DFT results

Calculations on rhombohedral WCu4 [#166] with DFT (r2SCAN) yield a ΔH_f of 0.23 eV atom⁻¹. Calculations on tetragonal Nb4VIr5 [#123] with DFT (r2SCAN) yield a ΔH_f of -0.59 eV atom⁻¹. Calculations on rhombohedral Y2InN [#166] with LAK yield a ΔH_f of -1.15 eV atom⁻¹. Calculations on rhombohedral SrNiSi2 [#160] with DFT (r2SCAN) yield a ΔH_f of -0.51 eV atom⁻¹. With DFT (r2SCAN), we obtain for tetragonal Y3Pd5Cu2 [#127] a ΔH_f of -0.71 eV atom⁻¹. With RPA@r²SCAN, we obtain for cubic W2MoNi [#225] a ΔH_f of 0.29 eV atom⁻¹. With DFT (r2SCAN), we obtain for Ca3Mg2Au3 [P63/mcm] a ΔH_f of -0.68 eV atom⁻¹. Calculations on orthorhombic La5Pt6In11 [#65] with DFT (r2SCAN) yield a ΔH_f of -0.89 eV atom⁻¹. Calculations on monoclinic Y3Ag4Al2 [#12] with DFT-LDA yield a ΔH_f of -0.42 eV atom⁻¹. With SevenNet-0 (machine-learned potential), we obtain for trigonal BaMg2P2O8 [#147] a ΔH_f of -2.77 eV atom⁻¹. Calculations on Ca3Ag2Cu [Cmmm] with WC yield a ΔH_f of -0.21 eV atom⁻¹. With r²SCAN+rVV10, we obtain for tetragonal WRu2 [#141] a ΔH_f of 0.01 eV atom⁻¹. With r²SCAN+SOC, we obtain for rhombohedral Na4LiI5 [#166] (remark: doubtful: it includes the strain energy of another functional's geometry) a ΔH_f of -1.56 eV atom⁻¹. Calculations on tetragonal CoPd7 [#139] with DFT (r2SCAN) yield a ΔH_f of -0.01 eV atom⁻¹. Calculations on hexagonal Hf3CuAu2Al3 [#189] with DFT (r2SCAN) yield a ΔH_f of -0.55 eV atom⁻¹. With RPA@r²SCAN, we obtain for Ca4N2HBr [R-3m] a ΔH_f of -1.22 eV atom⁻¹. With optB86b-vdW, we obtain for rhombohedral TiZrSnSe6 [#146] (remark: doubtful: it includes the strain energy of another functional's geometry) a ΔH_f of -0.89 eV atom⁻¹. Calculations on Gd3N2S [P-3m1] with DFT (r2SCAN) yield a ΔH_f of -1.95 eV atom⁻¹. Calculations on Ir2TiAl [I4/mmm] with DFT (r2SCAN) yield a ΔH_f of -1.08 eV atom⁻¹. Calculations on tetragonal La3LuCu2O8 [#99] with DFT (r2SCAN) yield a ΔH_f of -2.87 eV atom⁻¹. With DFT (r2SCAN), we obtain for tetragonal Ca2PdCu4Ga3 [#115] a ΔH_f of -0.34 eV atom⁻¹. Calculations on orthorhombic VWRhPd [#47] with DFT-LDA yield a ΔH_f of -0.19 eV atom⁻¹. Calculations on Cs4Au2PSb [Amm2] with DFT (r2SCAN) yield a ΔH_f of -0.61 eV atom⁻¹. Calculations on sinoite (Si2N2O) with DFT (PBEsol) yield a ΔH_f of -1.73 eV atom⁻¹. Measurements on it find a formation enthalpy of -887.5 kJ/mol (sinoite, 298.15 K). Calculations on orthorhombic Rb2InGaH4 [#38] with PET-OMAD-S+D3(BJ) (machine-learned potential) yield a ΔH_f of -0.21 eV atom⁻¹. With RPA@r²SCAN, we obtain for rhombohedral HgSnSe [#160] (remark: doubtful: it includes the strain energy of another functional's geometry) a ΔH_f of -0.14 eV atom⁻¹. With r²SCAN+rVV10, we obtain for CLYC (Cs2LiYCl6) a ΔH_f of -2.54 eV atom⁻¹. Calculations on TaNi7 [C2/m] with WC (remark: doubtful: it includes the strain energy of another functional's geometry) yield a ΔH_f of -0.17 eV atom⁻¹. Calculations on ordered chalcopyrite ZnSnP2 with r²SCAN+rVV10 yield a ΔH_f of -0.27 eV atom⁻¹. In the lab, it shows a formation enthalpy of -86.6 kJ/mol. Calculations on monoclinic Pd2Au5Ag2 [#12] with SOGGA yield a ΔH_f of -0.09 eV atom⁻¹. With DFT (r2SCAN), we obtain for cubic NiCuZnAl [#216] a ΔH_f of -0.33 eV atom⁻¹. With r²SCAN+rVV10, we obtain for hexagonal Mo4HfSiN2 [#187] a ΔH_f of -0.16 eV atom⁻¹.